First-principles data

chalcopyrite BeSnP2 by r²SCAN+rVV10 -> unit cell volume 316.1 Å³, number of formula units Z 4
RuNi2Si6 in I4/mmm, #139 by DFT (PBEsol) -> unit cell volume (Z = 2) 245.6 Å³, volume per atom 13.64 Å³
Cd6Te5S in P3m1 by r²SCAN+rVV10 -> unit cell volume 394.8 Å³, number of formula units Z 1
Ba2CaB2Se4S2 in P-1, #2 by DFT (r2SCAN) -> unit cell volume 291.1 Å³, number of atoms in the cell 11
MoN2H in P3m1, #156 by DFT (r2SCAN) -> unit cell volume 39.44 Å³, number of formula units Z 1
rock-salt ZnS in Fm-3m, #225 by rVV10 -> unit cell volume 136.3 Å³, number of formula units Z 4, volume per atom 17.04 Å³
Mg4Pd2Cu in R-3m, #166 by DFT (r2SCAN) -> unit cell volume (hexagonal axes, Z = 3) 366.7 Å³
Ti3NbFe2 in P4/mmm by hybrid DFT (HSE06) -> unit cell volume 85.56 Å³, number of atoms in the cell 6
Cd2ZnS2Te in P3m1, #156 by DFT (PBEsol) -> unit cell volume (Z = 1) 154.7 Å³, volume per atom 25.78 Å³
ordered Hg0.75Zn0.25Te in Cmmm, #65 by PET-MAD-S 1.6 (machine-learned potential) -> unit cell volume (16 atoms) 440.7 Å³, volume per atom 27.54 Å³
Ta in Pm-3n, #223 by OFR2 -> unit cell volume 145.8 Å³, number of atoms in the cell 8, volume per atom 18.23 Å³
SrAgTaS4 in P21/m, #11 by DFT (PBEsol) -> unit cell volume 339.2 Å³, number of formula units Z 2
Rb2Hg2MnS4 in C2/c, #15 by DFT (r2SCAN) -> unit cell volume 973.8 Å³, number of formula units Z 4
cotunnite-type SrH2 in Pnma by r²SCAN+rVV10 -> unit cell volume (Z = 4) 175.7 Å³
GaAl2N3 in P3m1, #156 by DFT (r2SCAN) -> unit cell volume (12 atoms) 128.9 Å³
CdZrSi2O7 in C2, #5 by DFT (r2SCAN) -> unit cell volume (Z = 2) 272.1 Å³
Ca6NbO8 in Fm-3m by DFT (r2SCAN) -> unit cell volume (Z = 4) 855.6 Å³
MgAu3 in Cmmm by DFT (PBE) -> unit cell volume 141.8 Å³, number of atoms in the cell 8
TmMg5Tl3 in Amm2, #38 by DFT (r2SCAN) -> unit cell volume 425.5 Å³, number of atoms in the cell 18
Ti2N2O in I4/mmm, #139 by PET-OMAD-S (machine-learned potential) -> unit cell volume (10 atoms) 138.6 Å³, volume per atom 13.86 Å³
MgSn2Bi2 in Cmc21, #36 by PET-MAD-S 1.6 (machine-learned potential) (remark: doubtful) -> unit cell volume (20 atoms) 572.8 Å³
GaP by GFN1-xTB (tight binding) -> unit cell volume (8 atoms) 180.2 Å³
Sr2AuAsO6 in C2/m by hybrid DFT (HSE06) -> unit cell volume 263.3 Å³, number of atoms in the cell 20, volume per atom 13.17 Å³
Y5Bi3 in P63/mcm, #193 by PET-OMAD-S (machine-learned potential) -> unit cell volume 449.1 Å³, number of atoms in the cell 16, volume per atom 28.07 Å³
Hf3Al3C in Fd-3m, #227 by DFT (r2SCAN) -> unit cell volume 1835 Å³, number of atoms in the cell 112
KNa2Mn3As3 in P4/nmm, #129 by DFT (r2SCAN) -> unit cell volume (18 atoms) 394.7 Å³
La3RuZn2 in P4/mmm by rev-vdW-DF2 -> unit cell volume (Z = 1) 152.6 Å³
Mg3Zn5O8 in Pm, #6 by DFT (PBEsol) -> unit cell volume 190.0 Å³, number of formula units Z 1
Lu4Nb2O11 in P2 by DFT (PBE) -> unit cell volume 220.8 Å³, number of formula units Z 1
Ta3Sb in Pm-3m, #221 by rev-vdW-DF2 -> unit cell volume 73.53 Å³, number of atoms in the cell 4
D022 NbPd3 in I4/mmm, #139 by DFT (PBE) -> unit cell volume 125.3 Å³, number of formula units Z 2, volume per atom 15.67 Å³
Li2ScSbSe4 in P2/m, #10 by DFT (r2SCAN) -> unit cell volume (Z = 1) 176.2 Å³